DFT results

According to r2SCAN+rVV10, rock-salt SrTe in Fm-3m has an indirect exciton binding energy including ionic screening of 0.0460 eV, a lowest exciton binding energy including phonon screening of 0.0460 eV, a radius of the lowest-energy exciton including ionic screening of 16.9 Å, a relative reduction in binding energy of the lowest exciton (direct or indirect) due to ionic screening of 47 % and a phonon energy at which the cumulative ionic screening reaches 90% of its total of 21 meV.